Task: estimate the r2SCAN result for CuRhIrS₄ (Imma, orthorhombic).
Answer: bare plasma frequency ω_pl 2.00 eV, root-mean-square Fermi velocity 2.15 ×10⁵ m/s, λ × ρ_0 27.7 ×10⁻¹⁶ Ω m², plasma frequency along the direction where it is lowest 1.86 eV, maximum plasma frequency 2.11 eV and product of resistivity and electron mean free path along the most favourable axis 25.3 ×10⁻¹⁶ Ω m²

Q: What does SevenNet-0 (machine-learned potential) give for Cu2MnSiSe4 (I-42m)?
A: The average volume per atom is 22.1 Å3/atom.